According to r2SCAN, a tetragonal Mg₂VRh₅B₂(310) slab [P4/mbm] (outermost layer Mg, subsurface V₂Rh₂B₂) has a work function of 3.97 eV.

At the r2SCAN level, a hexagonal TaWCo₄(101̄0) slab [P6₃mc] (12.1-Å-thick slab) shows a work function of 4.39 eV.

According to r2SCAN, a monoclinic Y₄RhNi(010) slab [C2/c] (13.1-Å-thick slab) has a work function of 2.93 eV.

At the r2SCAN level, an orthorhombic ScFeSi(001) slab [Pnma] (outermost layer half a layer of Si, subsurface half a layer of Fe, half a layer of Fe, half a layer of Si and Sc) shows a work function of 4.03 eV.

At the r²SCAN+rVV10 level, the (001) surface of ZrInAl [I41/amd] shows a work function of 4.08 eV.

At the rVV10 level, a sheet of Mn2CoO6 [C2/m] (2 layers) (remark: not the ground state) shows a work function of 7.87 eV.

According to r2SCAN, a tetragonal Ca₃Ag₂Zn(001) slab [P4/mmm] (outermost layer Ag, subsurface Ca and Zn) has a work function of 3.82 eV.

According to PBEsol, a tetragonal Ti₄Co₅Ag(110) slab [P4/mmm] (8.4-Å-thick slab) has a work function of 4.37 eV.

At the r2SCAN level, an orthorhombic RuNi₅(010) slab [Pmmn] (7.5-Å-thick slab) shows a work function of 4.46 eV.

At the r2SCAN level, the (001) surface of Zr2GaSb3 [P-4m2] shows a work function of 4.79 eV.

At the LDA level, a trigonal In₃Sb₂(101̄0) slab [P3̄m1] (4.2-Å-thick slab) shows a work function of 4.38 eV.